{"compound": "R-3 CaSnO3(0001) on R-3m GeSb2Te4(0001)", "method": "r2SCAN+rVV10 with HSE06 band edges", "valence offset (film less substrate) [eV]": -1.93}
{"compound": "amorphous Pb42Ge25Bi21Nb12 oxide", "method": "r2SCAN+rVV10", "remark": "a learned potential made the glass; this method failed its lab check; its conductivities tend to be low", "Allen-Feldman thermal conductivity (100 K) [W/(m K)]": 0.248, "Allen-Feldman thermal conductivity (150 K) [W/(m K)]": 0.313, "Allen-Feldman thermal conductivity (200 K) [W/(m K)]": 0.358, "Allen-Feldman thermal conductivity (250 K) [W/(m K)]": 0.390, "Allen-Feldman thermal conductivity (400 K) [W/(m K)]": 0.440, "Allen-Feldman thermal conductivity (500 K) [W/(m K)]": 0.456}
{"compound": "ErAgS2", "space_group": "I41md", "system": "electrons", "method": "r2SCAN+SOC", "Seebeck coefficient at 600 K (doping 1e+18 per cm³) [μV/K]": -426, "Seebeck coefficient at 600 K (doping 1e+19 per cm³) [μV/K]": -234, "Seebeck coefficient at 600 K (doping 1e+20 per cm³) [μV/K]": -96, "Seebeck coefficient at 600 K (doping 1e+21 per cm³) [μV/K]": -93}
{"compound": "CuAg2Au2Zn", "space_group": "Pmc21", "method": "r²SCAN", "states at Fermi level with spin-orbit coupling [per eV per atom]": 0.23}
{"compound": "monoclinic Mg₂Pd₃Sb (magnesium palladium antimonide)", "space_group": "C2/m", "method": "r²SCAN", "lattice constant a [Å]": 7.866, "lattice constant b [Å]": 4.562, "lattice constant c [Å]": 5.538, "density [g/cm³]": 8.184, "mean distance to the nearest neighbour [Å]": 2.737, "mean distance from Sb to its 8 nearest neighbours [Å]": 2.784}
{"compound": "orthorhombic Ca₄MgSi₂N₆", "space_group": "Fddd", "system": "V_Si", "method": "r2SCAN with HSE06 band edges", "transition level above valence band (+2/+1) [eV]": 1.21, "transition level below conduction band (+2/+1) [eV]": 2.44, "transition level above valence band (+1/0) [eV]": 1.58, "transition level below conduction band (+1/0) [eV]": 2.06, "transition level above valence band (0/-1) [eV]": 1.94, "transition level below conduction band (0/-1) [eV]": 1.70}
{"compound": "Cd2Sc3InO8", "space_group": "R-3m", "system": "-1.2% biaxial strain in the (0001) plane", "method": "r²SCAN", "lowest optical phonon at the zone centre (negative if imaginary) [cm⁻¹]": 106.9, "mean electronic relative permittivity": 4.191, "long-wavelength refractive index (mean over directions)": 2.047, "birefringence (extraordinary less ordinary index)": 0.027}
{"compound": "Ag3GaBi3S8", "space_group": "R-3m", "system": "neutral Ga-on-S antisite (5-fold site), 30-atom cell", "method": "HSE06", "density of states within about 0.4 eV of the Fermi level [states/eV per atom]": 0.141}
{"compound": "tetragonal V-Co-Rh compound VCo₂Rh", "space_group": "P4/mmm", "method": "r²SCAN", "net magnetic moment [μB per atom]": 0.46}
{"compound": "orthorhombic Zr-Cu-Al compound ZrCu₇Al₅", "space_group": "Imm2", "method": "r²SCAN", "resistivity times mean free path along worst axis [×10⁻¹⁶ Ω m²]": 22.2}
{"compound": "triclinic Ag-Zn-In compound Ag₅Zn₂In₂", "space_group": "P1̄", "method": "r²SCAN", "interband ε2 (3 eV)": 6.5, "interband ε2 (5 eV)": 2.7}
{"compound": "orthorhombic Ca₃Si₄ (calcium silicide)", "space_group": "Immm", "method": "r²SCAN", "interband ε2 (0.5 eV)": 20, "interband ε2 (0.75 eV)": 23, "interband ε2 (1 eV)": 23, "interband ε2 (1.25 eV)": 12, "interband ε2 (1.5 eV)": 8.3, "interband ε2 (2 eV)": 4.8}
{"compound": "NiCuAl2", "space_group": "P4/mmm", "method": "r²SCAN", "volume [Å³ per atom]": 12.3}
{"compound": "monoclinic Ca₅N₂S₂", "space_group": "C2/m", "system": "at 300 kelvin", "method": "r²SCAN", "median free path (heat carriers) [nm]": 30, "median speed (heat carriers) [km/s]": 3.8, "median lifetime (heat carriers) [ps]": 6.2}
{"compound": "tetragonal BaMnAsF", "space_group": "P4/nmm", "method": "r²SCAN", "mean phonon frequency (Ba) [cm-1]": 98, "mean phonon frequency (Mn) [cm-1]": 167, "mean phonon frequency (As) [cm-1]": 148, "mean phonon frequency (F) [cm-1]": 229}
{"compound": "orthorhombic Ba₃Sc(CO₃)F₇", "space_group": "Cmcm", "system": "V_Ba⁰, 4c position, (x, y, z) = (0, 0.09, 0.25), barium-rich environment", "method": "r²SCAN", "unrelaxed formation energy [eV]": 13.23}
{"compound": "rhombohedral Fe-Cu-Al compound Fe₂CuAl₂", "space_group": "R3̄m", "method": "r²SCAN", "resistivity times mean free path along worst axis [×10⁻¹⁶ Ω m²]": 42.3}
{"compound": "rhombohedral Y-Ni-Pd compound Y₃Ni₇Pd₂", "space_group": "R3̄m", "method": "r²SCAN", "nearest neighbours (Ni–Ni) [Å]": 2.47, "nearest neighbours (Ni–Pd) [Å]": 2.59, "nearest neighbours (Y–Ni) [Å]": 2.82, "nearest neighbours (Y–Pd) [Å]": 2.89}
{"compound": "tetragonal Ta₂Co₂AlSb (tantalum cobalt aluminum antimonide)", "space_group": "I4̄2d", "system": "holes", "method": "HSE06+SOC", "highest power factor over relaxation time (with a coefficient of at least 100 microvolt per K, 300 K) [×10¹⁰ W/(m K² s)]": 9.9}
{"compound": "trigonal Hf₆CN₂", "space_group": "P3̄1m", "system": "Hᵢ⁰, 27-atom supercell", "method": "HSE06", "density of states within about 0.4 eV of the Fermi level [states/eV per atom]": 0.489}
{"compound": "tetragonal VNbWC₃ (vanadium niobium tungsten carbide)", "space_group": "I4mm", "method": "PBEsol+DMFT", "largest lasting moment of a d shell in the paramagnet [μB]": 0.277, "largest instantaneous moment of a d shell [μB]": 1.804, "mass enhancement of the quasiparticles": 1.192}
{"compound": "orthorhombic La₄Ge₂C", "space_group": "Cmce", "method": "r²SCAN", "volume [Å³ per atom]": 29.0}
{"compound": "tetragonal LiNpSb₂ (lithium neptunium antimonide)", "space_group": "P4/nmm", "system": "(001) face", "method": "r²SCAN", "surface energy [J/m²]": 0.84}
{"compound": "orthorhombic CdBeSe₂ (cadmium beryllium selenide)", "space_group": "Pna2₁", "system": "n-type carriers", "method": "HSE06+SOC", "highest power factor over relaxation time (300 K) [×10¹⁰ W/(m K² s)]": 1.8, "highest power factor over relaxation time (600 K) [×10¹⁰ W/(m K² s)]": 4.8, "highest power factor over relaxation time (900 K) [×10¹⁰ W/(m K² s)]": 8.4}